Computed values

Within HSE06, BeCd3S2Se2 (space group R3m) is found to have a calculated minimum direct band gap of 1.929 eV. Mg5BeNiO8 (space group Immm) was studied in evGW@r²SCAN, where its calculated minimum direct band gap equals 5.398 eV. ZrP2O6F2 (space group P-3m1) (biaxial ε_∥ = +2%, (0001) plane) was studied in PBEsol, where its calculated minimum direct band gap equals 3.957 eV. Yb2CN2O2 (space group P-3m1) was studied in HSE06 (remark: 4f levels left out), where its calculated minimum direct band gap equals 5.330 eV. Zr2SnS6 (space group P-3m1) (biaxial ε_∥ = -3.6%, (0001) plane) was studied in HSE06+D3, where its calculated minimum direct band gap equals 2.144 eV, its m_h* (harmonic average over directions) equals 0.379 m_e, its E_strain equals 33.50 meV/atom and its average in-plane stress (tensile positive) equals -6.715 GPa. KMgSb (space group P63/mmc) was studied in HSE06, where its calculated minimum direct band gap equals 1.582 eV. RbIrTe2 (space group P63/mmc) was studied in LDA, where its calculated minimum direct band gap equals 0.783 eV. Within DD-r²SCANH, Hf2PtSSe5 (space group P3m1) is found to have a calculated minimum direct band gap of 1.780 eV.